First-principles data

| formula | method | remark | low-frequency dielectric constant |
|---|---|---|---|
| amorphous Hf<sub>0.55</sub>Al<sub>0.23</sub>Zr<sub>0.22</sub>O<sub>1.62</sub>N<sub>0.18</sub> | r²SCAN | a learned potential made the glass | 18.519 |
| amorphous Se<sub>45</sub>Si<sub>22</sub>Ge<sub>19</sub>S<sub>14</sub> | r²SCAN | a learned potential made the glass | 9.637 |
| amorphous PbO-ZrO<sub>2</sub>-Al<sub>2</sub>O<sub>3</sub> (40 mol% ZrO<sub>2</sub> and 17.6 mol% Al<sub>2</sub>O<sub>3</sub>, balance PbO) | r²SCAN | a learned potential made the glass | 17.519 |
| amorphous Si<sub>0.7</sub>Y<sub>0.3</sub>ON<sub>0.56</sub> | r²SCAN | a learned potential made the glass | 9.960 |
| amorphous ZnO-SnO<sub>2</sub>-Ga<sub>2</sub>O<sub>3</sub> (40.6 mol% SnO<sub>2</sub> and 4.2 mol% Ga<sub>2</sub>O<sub>3</sub>, balance ZnO) | r²SCAN | a learned potential made the glass | 15.735 |
| amorphous Pb50Bi5Te45 oxide | r²SCAN | a learned potential made the glass | 20.4 |
| amorphous Al<sub>0.48</sub>La<sub>0.34</sub>Hf<sub>0.18</sub>O<sub>0.67</sub>N<sub>0.62</sub> | r²SCAN | a learned potential made the glass | 18.789 |
| amorphous Zr74Hf20Si6 oxide | r²SCAN | a learned potential made the glass | 21.119 |
| amorphous Si<sub>0.67</sub>N<sub>0.1</sub>H<sub>0.23</sub> (2.330 g/cm3) | r²SCAN | a learned potential made the glass | 13.584 |
| amorphous Si56Ca27B11Al6 oxynitride with 46% N | r²SCAN | a learned potential made the glass | 9.165 |
| amorphous Se<sub>58</sub>Sb<sub>23</sub>As<sub>19</sub> | r²SCAN | a learned potential made the glass | 18.689 |
| amorphous Sn39Zn34Ga14Mg13 oxide | r²SCAN | a learned potential made the glass | 14.5 |
| amorphous S<sub>53</sub>Sb<sub>47</sub> | r²SCAN | a learned potential made the glass | 17.613 |
| amorphous ZrO<sub>2</sub>-BaO-Ta<sub>2</sub>O<sub>5</sub>-Al<sub>2</sub>O<sub>3</sub> (33.7 mol% BaO, 13.4 mol% Ta<sub>2</sub>O<sub>5</sub> and 2.9 mol% Al<sub>2</sub>O<sub>3</sub>, balance ZrO<sub>2</sub>) | r²SCAN | a learned potential made the glass | 17.242 |
| amorphous Al<sub>2</sub>O<sub>3</sub>-HfO<sub>2</sub>-ZrO<sub>2</sub> (32.5 mol% Al<sub>2</sub>O<sub>3</sub> and 17.2 mol% ZrO<sub>2</sub>, balance HfO<sub>2</sub>) | r²SCAN | a learned potential made the glass | 14.800 |
| amorphous HfO<sub>2</sub>-BaO-Al<sub>2</sub>O<sub>3</sub>-Ta<sub>2</sub>O<sub>5</sub> (33.3 mol% BaO, 10.9 mol% Al<sub>2</sub>O<sub>3</sub> and 4 mol% Ta<sub>2</sub>O<sub>5</sub>, balance HfO<sub>2</sub>) | r²SCAN | a learned potential made the glass | 15.582 |